First-principles data

Calculations on MgMo2Se7 [P1] with r²SCAN+rVV10 yield a unit cell volume of 488.2 Å³, a number of atoms in the cell of 20 and a volume per atom of 24.41 Å³. With PBE+D3(BJ), we obtain for SnPtS4 [C2/m] a cell volume V of 244.6 Å³ and a number of formula units Z of 2. With r²SCAN, we obtain for Sr4SSe3 [Cmmm] a unit cell volume of 480.5 Å³ and a number of formula units Z of 2. Calculations on dolomite CaMgC2O6 [R-3] with PBE yield a conventional cell volume (hexagonal axes, Z = 3) of 330.8 Å³ and a volume per atom of 11.03 Å³. Calculations on LaPdSb [P63mc] with r²SCAN yield a volume of the conventional unit cell (6 atoms) of 153.1 Å³. With r²SCAN+rVV10, we obtain for Cs2BiInS4 [P2/c] a volume of the conventional unit cell (Z = 2) of 455.0 Å³ and a volume per atom of 28.44 Å³. Calculations on Ta2Nb4C3 [P-3m1] with LDA yield a unit cell volume (Z = 1) of 121.0 Å³. Calculations on MgSiP2 [R-3m] with PET-MAD-S 1.6 (machine-learned potential) yield a cell volume (hexagonal axes, 12 atoms) of 198.8 Å³. Calculations on W2GaC [R3m] with HSE06 yield a unit cell volume (hexagonal axes) of 157.1 Å³, a number of formula units Z of 3 and a volume per atom of 13.09 Å³. With r²SCAN+rVV10, we obtain for Al4NP3 [Amm2] a volume of the conventional unit cell of 280.1 Å³, a number of formula units Z of 2 and a volume per atom of 17.50 Å³. Calculations on VMoNi8 [P4/m] with HSE06 yield a conventional cell volume of 109.9 Å³ and a number of formula units Z of 1. Calculations on SbAsO4 [P21/m] with PBE+D3(BJ) yield a unit cell volume (Z = 2) of 179.3 Å³. Calculations on NaCuHgSnSSe3 [P1] with PBEsol yield a unit cell volume of 207.8 Å³ and a number of atoms in the cell of 8. Calculations on BaMg3 [Pmmm] with r²SCAN yield a unit-cell volume of 122.0 Å³ and a number of formula units Z of 1. Calculations on SrCuMgGaS4 [P31] with r²SCAN yield a unit cell volume (24 atoms) of 528.7 Å³. Calculations on Zn3(AsO4)2 (trizinc diarsenate) [P21/c] with r²SCAN+rVV10 yield a volume of the unit cell (52 atoms) of 630.2 Å³. Calculations on PdRu6Sn4 [P3m1] with vdW-DF2 (remark: doubtful) yield a volume of the conventional unit cell of 206.9 Å³ and a number of atoms in the cell of 11. With r²SCAN, we obtain for V4O9 [Pnma] a unit cell volume of 600.6 Å³, a number of atoms in the cell of 52 and a volume per atom of 11.55 Å³. Calculations on AlGe [P-3m1] with r²SCAN yield a volume of the unit cell of 95.88 Å³, a number of formula units Z of 2 and a volume per atom of 23.97 Å³. Calculations on Co3Zn [P-6m2] with MACE-MPA-0 (machine-learned potential) yield a conventional cell volume of 46.63 Å³ and a number of atoms in the cell of 4. Calculations on CaMgWMoO8 [I-4] with PET-OMat-S (machine-learned potential) yield a cell volume of 298.2 Å³ and a number of atoms in the cell of 24. Calculations on MgAlB4 [P6/mmm] with r²SCAN+rVV10 yield a volume of the conventional unit cell (Z = 1) of 53.28 Å³ and a volume per atom of 8.880 Å³. Calculations on HfWNb2C4 [Pmmm] with r²SCAN+SOC yield a cell volume (Z = 1) of 90.06 Å³. With r²SCAN, we obtain for Pb3Mg2S5 [R-3m] a cell volume (hexagonal axes, Z = 3) of 689.0 Å³. Calculations on TlSr(NO2)3 [Cm] with r²SCAN yield a cell volume V (Z = 2) of 363.9 Å³ and a volume per atom of 16.54 Å³. With HSE06, we obtain for ZnCu5 [P4/mmm] a cell volume V of 74.06 Å³ and a number of atoms in the cell of 6. Calculations on ordered CoGe0.125Si0.875 [R3] with PBE yield a unit cell volume (hexagonal axes) of 530.8 Å³ and a number of atoms in the cell of 48. With LDA+U, we obtain for SrZn2F6 [P-31m] a unit cell volume of 120.7 Å³ and a number of atoms in the cell of 9. With r²SCAN, we obtain for bromosodalite (Na4Al3Si3O12Br) a unit-cell volume (46 atoms) of 710.7 Å³. Calculations on NaZnBO3 [C2/c] with HSE06 yield a unit cell volume of 244.1 Å³, a number of atoms in the cell of 24 and a volume per atom of 10.17 Å³. Calculations on RbTaF5 [C2/c] with r²SCAN+rVV10 yield a cell volume V of 460.0 Å³ and a number of atoms in the cell of 28. With PBEsol, we obtain for LaSc2Si4 [Immm] a unit-cell volume of 267.2 Å³ and a number of formula units Z of 2.